DFT results

r²SCAN+rVV10 run on Pca21 ZrO2(100)/Fm-3m TaC(100) (remark: this method missed its lab check) finished: electronic permittivity of the film along the normal = 4.91